First-principles data

La2S3 (space group Pnma), Hf on La's site, site 4c at 0.26 0.25 0.96, in the growth that favours it most | r2SCAN+rVV10 with HSE06 band edges | midgap formation energy -0.36 eV
Ta6Sr3Si4O26 (space group No. 189), F_O, site 3f at 0.78 0 0, in the growth that favours it most | r2SCAN with HSE06 band edges (remark: further charges may be stable) | midgap formation energy -1.68 eV
La4Si2O7Se3 (space group No. 141), Zr_La, site 16h at 0 0.01 0.33, in the growth that favours it most | r2SCAN with HSE06 band edges | midgap formation energy 1.72 eV
distorted perovskite calcium hafnium sulfide, N_S, site 4c at 0.47 0.25 0.62, in the growth that favours it most | r2SCAN with HSE06 band edges | midgap formation energy 1.50 eV
CdMoTeO6 (cadmium telluromolybdate) (space group No. 113), Sb_Te, in the growth that favours it most | r2SCAN+rVV10 with HSE06 band edges | midgap formation energy 1.24 eV
Mo2RuSe4 (space group No. 2), Sb_Se, site 2i at 0.12 0.28 0.88, in the growth that favours it most | r2SCAN with HSE06 band edges | midgap formation energy 0.91 eV
Bi2CuSbO6 (space group P21/c), Sn on Bi's site, in the growth that favours it most | r2SCAN with HSE06 band edges | midgap formation energy 1.78 eV
ordered ZnTe0.5S0.5 (space group No. 8), Li_Zn, site 2a at 0.74 0 0.2, in the growth that favours it most | r2SCAN with HSE06 band edges | midgap formation energy -0.31 eV
InCdPS (space group No. 160), C_P, in the growth that favours it most | r2SCAN+rVV10 with HSE06 band edges | midgap formation energy 2.64 eV
Ba2Si (dibarium silicide) (space group No. 62), La_Ba, site 4c at 0.15 0.25 0.58, in the growth that favours it most | r2SCAN with HSE06 band edges (remark: further charges may be stable; Its formation energy is below zero at every Fermi level, so either the crystal takes up this defect in bulk, or a competing phase that would limit it isn't listed) | midgap formation energy -0.25 eV
K2LiAlP2 (space group Ibam), Li on Al's site, in the growth that favours it most | r2SCAN with HSE06 band edges (remark: further charges may be stable) | midgap formation energy 0.28 eV
AgZn2GaSe4 (space group I-42m), F on Se's site, in the growth that favours it most | r2SCAN with HSE06 band edges | midgap formation energy 1.44 eV
CdCu2GeTe2Se2 (space group No. 42), N_Te, in the growth that favours it most | r2SCAN+rVV10 with HSE06 band edges | midgap formation energy 2.54 eV
InBiSe3 (space group No. 160), Bi_In, in the growth that favours it most | r2SCAN+rVV10 with HSE06 band edges (remark: further charges may be stable) | midgap formation energy 0.09 eV
Ba6SrZrB6O18 (space group No. 148), La_Sr, in the growth that favours it most | r2SCAN with HSE06 band edges (remark: further charges may be stable) | midgap formation energy -0.91 eV
InSiO3 (space group No. 162), V_O, in the growth that favours it most | r2SCAN with HSE06 band edges | midgap formation energy 1.66 eV
Na3BP2 (space group No. 14), V_Na, site 4e at 0.22 0.03 0.39, in the growth that favours it most | r2SCAN with HSE06 band edges (remark: further charges may be stable) | midgap formation energy 0.95 eV
HgCdTe2 (space group P-4m2), interstitial Cd, in the growth that favours it most | r2SCAN+rVV10 with HSE06 band edges (remark: further charges may be stable) | midgap formation energy 0.79 eV
CdMg2Te3 (space group No. 9), H_i, in the growth that favours it most | r2SCAN+rVV10 with HSE06 band edges | midgap formation energy 1.98 eV
HfS2 (hafnium(IV) sulfide) (space group No. 166), N_S, in the growth that favours it most | r2SCAN+rVV10 with HSE06 band edges | midgap formation energy 1.14 eV
2H-moly disulfide, P_S, in the growth that favours it most | r2SCAN+rVV10 with HSE06 band edges | midgap formation energy 0.65 eV
Li3BN2 (space group P21/c), interstitial Li, in the growth that favours it most | r2SCAN with HSE06 band edges | midgap formation energy 0.32 eV
orthorhombic calcium metastannate, V_Ca, in the growth that favours it most | r2SCAN with HSE06 band edges (remark: further charges may be stable) | midgap formation energy 3.01 eV
Sr2CaWO6 (space group P21/c), La on Sr's site, in the growth that favours it most | r2SCAN with HSE06 band edges (remark: further charges may be stable) | midgap formation energy -1.42 eV
antiperovskite BiCa3N (space group No. 221), N_i, in the growth that favours it most | r2SCAN with HSE06 band edges | midgap formation energy 2.21 eV
B (elemental boron) (space group No. 58), H_i, in the growth that favours it most | r2SCAN with HSE06 band edges | midgap formation energy 1.82 eV
CdGa4As4S (space group R3m), S on As's site, site 3a at 0 0 0.05, in the growth that favours it most | r2SCAN with HSE06 band edges | midgap formation energy 0.25 eV
GeS (germanium(II) sulfide) (space group No. 11), S_i, in the growth that favours it most | r2SCAN+rVV10 with HSE06 band edges (remark: The perfect crystal gains by a distortion that a defect or a carrier set off in another calculation, so it is probably unstable at 0 K, and these numbers are for the undistorted form) | midgap formation energy 1.62 eV
KNb3O8 (space group Cmcm), Ba on K's site, in the growth that favours it most | r2SCAN with HSE06 band edges (remark: further charges may be stable) | midgap formation energy -1.56 eV
ordered Sc2Se0.5S2.5 (space group No. 12), Zr_Sc, site 4i at 0.18 0 0.12, in the growth that favours it most | r2SCAN with HSE06 band edges (remark: Its formation energy is below zero at every Fermi level, so either the crystal takes up this defect in bulk, or a competing phase that would limit it isn't listed) | midgap formation energy -1.22 eV
rhombohedral Al4C3 (space group R-3m, No. 166), praseodymium-on-aluminum substitution, Wyckoff 6c, x = 0, y = 0, z = 0.29, in the chemical potential limit that most favors the defect | r2SCAN with HSE06 band edges | midgap formation energy 3.00 eV
SnAlCuSe4 (space group No. 82), Sn_Al, in the growth that favours it most | r2SCAN+rVV10 with HSE06 band edges | midgap formation energy 0.33 eV